r²SCAN predicts that Nd2ScSi2 (P4/mbm) has an avg. Im ε_inter for λ from 800 to 2500 nm of 23.
r²SCAN predicts that Zr3Co2Zn3 (P-62m) has an avg. Im ε_inter for λ from 800 to 2500 nm of 45.
r²SCAN predicts that Zr2Zn16Al (R3m) has an avg. Im ε_inter for λ from 800 to 2500 nm of 35.
r²SCAN gives Ag3AuZn2 (C2/m) an avg. Im ε_inter for λ from 800 to 2500 nm of 37.
r²SCAN predicts that Mg2IrGa3 (P63/mmc) has an avg. Im ε_inter for λ from 800 to 2500 nm of 23.
r²SCAN gives Y3Pd2Ge3 (Cmcm) an avg. Im ε_inter for λ from 800 to 2500 nm of 27.
r²SCAN gives NbNiIn (I4mm) an avg. Im ε_inter for λ from 800 to 2500 nm of 26.
r²SCAN predicts that MgNi8 (I4/mmm) has an avg. Im ε_inter for λ from 800 to 2500 nm of 43.
r²SCAN predicts that ScRuIn (Cmcm) has an avg. Im ε_inter for λ from 800 to 2500 nm of 33.
r²SCAN gives RhZn2Al (I4/mmm) an avg. Im ε_inter for λ from 800 to 2500 nm of 11.
r²SCAN gives Ti4MoSe4 (I4/m) an avg. Im ε_inter for λ from 800 to 2500 nm of 32.
r²SCAN predicts that MgHf2Ir3 (P4/mmm) has an avg. Im ε_inter for λ from 800 to 2500 nm of 28.
r²SCAN gives AgAu3Zn2 (Cmmm) an avg. Im ε_inter for λ from 800 to 2500 nm of 36.
r²SCAN predicts that Ag5AuZn4 (C2/m) has an avg. Im ε_inter for λ from 800 to 2500 nm of 58.
r²SCAN predicts that FeCoRh2 (P4/mmm) has an avg. Im ε_inter for λ from 800 to 2500 nm of 38.
r2SCAN+rVV10 gives YFe (R-3m) an avg. Im ε_inter for λ from 800 to 2500 nm of 23.
r²SCAN gives LiRuSn4 (I4/mcm) an avg. Im ε_inter for λ from 800 to 2500 nm of 22.
r²SCAN predicts that Hf2Ni3Au (P4mm) has an avg. Im ε_inter for λ from 800 to 2500 nm of 18.
r2SCAN+rVV10 predicts that AuGe2Te2 (C2/c) has an avg. Im ε_inter for λ from 800 to 2500 nm of 24.
r2SCAN+rVV10 predicts that Sr2CaGaO (P4/mmm) has an avg. Im ε_inter for λ from 800 to 2500 nm of 8.3.
r²SCAN predicts that Th2Pd (I4/mcm) has an avg. Im ε_inter for λ from 800 to 2500 nm of 70.
r²SCAN gives Pr2Pt3Si5 (Ibam) an avg. Im ε_inter for λ from 800 to 2500 nm of 32.
r²SCAN gives La2IrPdAg (P4/nmm) an avg. Im ε_inter for λ from 800 to 2500 nm of 29.
r²SCAN predicts that SrAg4As2 (P42/mnm) has an avg. Im ε_inter for λ from 800 to 2500 nm of 9.8.
r²SCAN gives SrTiGe3 (P63/mmc) an avg. Im ε_inter for λ from 800 to 2500 nm of 30.
r²SCAN predicts that TiRuRhZn (P4mm) has an avg. Im ε_inter for λ from 800 to 2500 nm of 25.
r²SCAN gives Ba5Mg4Ag (P4/mmm) an avg. Im ε_inter for λ from 800 to 2500 nm of 19.
r2SCAN+rVV10 gives Sc3In2Se6 (C2/m) an avg. Im ε_inter for λ from 800 to 2500 nm of 1.9.
r²SCAN gives HfPd5In2 (I4/mmm) an avg. Im ε_inter for λ from 800 to 2500 nm of 25.
r²SCAN predicts that TiCrPt6 (P4/mmm) has an avg. Im ε_inter for λ from 800 to 2500 nm of 48.